Computed values

According to DFT-r2SCAN, La$_{2}$GeSi$_{3}$ (Fmmm) has a number of 5d electrons per lanthanum atom in filled states of 2.2, an E$_{F}$-referenced center of mass of the occupied La 5d partial DOS of -2.55 eV, a number of 4f electrons per lanthanum atom in filled states of 0.2, an E$_{F}$-referenced center of mass of the occupied La 4f partial DOS of -1.29 eV, a number of 4s electrons per germanium atom in filled states of 1.3 and an E$_{F}$-referenced center of mass of the occupied Ge 4s partial DOS of -8.94 eV.
According to r²SCAN with HSE06 band edges, interstitial Er (Er$_\text{i}$) in ErKO$_{2}$ (R$\bar{3}$m) (remark: further charges may be stable) has an unpaired electron count excluding 4f shells at charge +3 of 0.00, an unpaired electron count excluding 4f shells at charge +2 of 1 and an unpaired electron count excluding 4f shells at charge +1 of 2.
According to r²SCAN+rVV10, VP$_{2}$H$_{8}$Br$_{6}$ (I4/m) has a main component V$_{zz}$ of the EFG tensor at V of 5.85 ×10²¹ V/m², an asymmetry parameter η of the V EFG tensor of 0.00, a V NQCC (absolute value) of 7.36 MHz, a highest V NQR frequency of 1.58 MHz, a main component V$_{zz}$ of the EFG tensor at P of 0.078 ×10²¹ V/m² and an asymmetry parameter η of the P EFG tensor of 0.00.
According to DFT-r2SCAN, a neutral Pd monovacancy (VPd) in Ag$_{2}$PdF$_{5}$ (P$\bar{1}$) (32-atom host supercell) (remark: doubtful) has a largest local spin magnetic moment μ$_{spin}$ of 0.644 μ_B.
According to r²SCAN+rVV10, P63mc CdSe(11-20) on P-3m1 La2O3(01-11), fit 2 has a work of separation per unit area of 0.504 J m⁻², a minimum interfacial distance of 2.17 Å and an interface dipole of 1.09 eV.
According to r²SCAN+SOC, n-type carriers in 2H-AlCuO$_{2}$ has a S at carrier concentration 1e+18 cm⁻³ and T = 600 K of -566 μV/K, a S at carrier concentration 1e+19 cm⁻³ and T = 600 K of -369 μV/K and a S at carrier concentration 1e+20 cm⁻³ and T = 600 K of -184 μV/K.
At the DFT-r2SCAN level, GaCuPd$_{4}$P (P4/mmm) shows a bare plasma frequency ω$_{pl}$ of 5.35 eV, an rms band velocity at the Fermi level of 6.90 ×10⁵ m/s, a ρ$_{0}$ × λ of 13.5 ×10⁻¹⁶ Ω m², a minimum plasma energy ħω_p of 5.03 eV, a largest principal plasma frequency of 5.94 eV and a product of bulk resistivity and mean free path (ρ$_{0λ}$) along the optimal axis of 12.0 ×10⁻¹⁶ Ω m².
According to DFT-r2SCAN, ZnRu$_{4}$Si$_{3}$ (P4/mmm) has a wavelength at the reflectance minimum of 700 nm and a dip reflectivity R$_{dip}$ of 24 %.
According to GW (G₀W₀@r²SCAN), SrZrN2 (R-3m) has a computed band gap of 1.16 eV.
According to DFT-r2SCAN, Zn$_{4}$Fe$_{3}$ (P6$_{3}$/m) has a worst-axis ρ$_{0λ}$ of 18.5 ×10⁻¹⁶ Ω m² and a spin polarization of the current of 81 %.
At the HSE06 with spin-orbit coupling where it matters, averaged at 300 K level, alpha-PbF2 (Pnma) (carriers: both) shows a direction-averaged hole mass from HSE06 of 1.70 m₀.
At the DFT-HSE06 level, a Si monovacancy (VSi) in NaSi (C2/c) (frac. coords [0.06, 0.2, 0.69], Wyckoff symbol 8f) shows a charge-state transition level (2+/1+) referenced to the VBM of 0.23 eV, a charge-state transition level (2+/1+) under the CBM of 1.45 eV, a charge-state transition level (1+/0) referenced to the VBM of 0.66 eV, a donor ionization energy (1+/0) of 1.02 eV, an acceptor ionization energy (0/1-) of 1.43 eV and a charge-state transition level (0/1-) under the CBM of 0.25 eV.